Simulation summary

DFT (r2SCAN) predicts that FeIr7 (No. 225) (wavelength: 633, thickness: 10) has a yellowness b* of 2, a chroma C* of 2, a share of sunlight that a flat surface absorbs of 22 % and a transmittance of daylight through a film 10 nm thick of 10 %.